Simulation summary

Calculations on intermetallic BaLaAg$_{10}$ (Pmmm) with DFT-r2SCAN yield an elastic constant (C44) of 20.1 GPa, an elastic constant (C55) of 21.1 GPa and an elastic constant (C66) of 21.6 GPa.